Computed values

LiS₆Ti₃ (P3̄m1) by r²SCAN+rVV10 => shear modulus 35 GPa, Young's modulus 85 GPa
BSe₃Y₄ (Cmmm) by DFT (r2SCAN) (remark: metallic, and in good metals electrons carry most of the heat) => bulk over shear modulus 1.47, longitudinal sound speed 5.31 km/s, transverse sound speed 3.17 km/s, mean sound speed 3.51 km/s, Debye temperature 367 K, minimum lattice thermal conductivity 0.80 W/(m K)
β-MoSi₂ (P6₂22), Sb at the Si position (Sb_Si) by r²SCAN with HSE06 band edges (remark: further charges may be stable) => transition level above valence band (+1/0) 0.54 eV, transition level below conduction band (+1/0) 0.00 eV
HfMn₃Ta₂ (P4/mmm) by DFT (r2SCAN) => log moment slope with log volume 7.43, hydrostatic bulk modulus 218 GPa